Simulation summary

crystal & symmetry & functional & calculated energy difference ΔE (absorption onset minus band gap) [eV] & photon energy at which the direct absorption coefficient reaches 10 μm⁻¹ [eV] & α$_{dir}$(589 nm) [per μm] & η$_{max}$ of an ideal 0.5 μm thick solar cell (direct transitions only) [%] \\
\hline
Rb5AgO2S & P4/mmm & r2SCAN+rVV10 shifted to the HSE06 gap & 0.55 & 3.69 & 0.00 & 3.0 \\